Task: estimate the r²SCAN+rVV10 result for CaSn2Bi2 in R-3m.
Answer: principal EFG component Vzz at the Ca site 0.26 ×10²¹ V/m², asymmetry parameter η of the Ca EFG tensor 0.00, Ca quadrupolar coupling constant CQ (absolute value) 0.254 MHz, frequency of the uppermost Ca NQR line 0.054 MHz, principal EFG component Vzz at the Sn site -3.38 ×10²¹ V/m² and asymmetry parameter η of the Sn EFG tensor 0.00

Task: estimate the r2SCAN meta-GGA result for F₃Pd in P321 (at 300 K).
Answer: frequency at 50% cumulative lattice thermal conductivity for 100 nm grains 48 cm⁻¹ and frequency at 90% cumulative lattice thermal conductivity for 100 nm grains 144 cm⁻¹

Task: estimate the r2SCAN meta-GGA result for Ba₂InZn₅ in Cmcm.
Answer: 5p orbital population per In atom (occupied states) 3.2 and occupied In 5p band centre relative to EF -1.50 eV

Task: estimate the BEEF-vdW result for GeRuSi in Pnma.
Answer: volume per atom 15.1 Å^3/atom

Task: estimate the r2SCAN meta-GGA result for YbPt2Si2 in I4/mmm.
Answer: asymmetry parameter η of the Si EFG tensor 0.00

Task: estimate the HSE06 hybrid DFT result for CuF₅Mg in P2₁/c.
Answer: calculated Eg (direct) 3.72 eV

Task: estimate the r2SCAN meta-GGA result for the (100) facet of Ge₃La₄ in I4̄3d (Ge termination above 2 La and, on the other side, 2 La termination above 2 Ge).
Answer: mean E_surf 1.04 J/m² and mean tensile surface stress averaged over in-plane directions 0.6 N/m

Task: estimate the PET-OMat-S (machine-learned potential) result for Zr4Ga3Si5 in Cm.
Answer: ΔHf -0.57 eV per atom

Q: What does r²SCAN+U give for K3CrO4 in Fmm2 (remark: without LO-TO splitting)?
A: The highest Γ-point phonon frequency is 809 cm⁻¹.

Q: What does r²SCAN+rVV10 give for orthorhombic Au₂O₃(100)/hexagonal WSe₂(0001)?
A: The work of separation W_sep is 0.46 J/m², the closest atomic contact across the interface is 2.88 Å and the interfacial dipole energy is 1.11 eV.

Q: What does r²SCAN+rVV10 give for I₁₀RuY₆ in P1̄?
A: The calculated energy band gap is 0.29 eV.

Q: What does r2SCAN meta-GGA give for Pt₂Zn₁₅Zr₂ in R3̄m?
A: The ratio of absorption cross-section to particle volume for a small sphere suspended in water at wavelengths of 400 to 700 nm is 15 μm²/μm³ and the ratio of absorption cross-section to particle volume for a small sphere suspended in water at wavelengths of 700 to 1350 nm is 4.9 μm²/μm³.

Q: What does r2SCAN meta-GGA give for Ag₃Ge₅P₆ in I4̄3m?
A: The n-type DOS effective mass is 0.72 m_e, the effective conduction band density of states (300 K) is 1.5e+19 cm⁻³, the energy difference between the first and second conduction bands is 0.32 eV, the valence-band hole effective mass is 0.73 m_e, the hole DOS effective mass is 5.8 m_e and the effective density of states in the valence band at 300 K is 3.5e+20 cm⁻³.

Q: What does r²SCAN+rVV10 shifted to the HSE06 gap give for EuHI in P4/nmm?
A: The refractive index in the long-wavelength limit is 2.16, the high-frequency dielectric constant ε∞ is 4.67, the 589 nm refractive index is 2.30, the long-wavelength refractive-index anisotropy is 0.032, the refractive-index anisotropy at 589 nm is 0.040 and the direct absorption onset at α = 1 μm⁻¹ is 2.63 eV.

Task: estimate the r2SCAN meta-GGA result for CmS2 in P21/c.
Answer: ΔHf -1.91 eV per atom

Q: What does r2SCAN meta-GGA give for C₂IPu₂ in C2/c?
A: The E_coh per atom is 5.31 eV per atom, the ρ is 10.08 g/cm3 and the formation energy E_f calculated with spin–orbit coupling (SOC) is -0.689 eV per atom.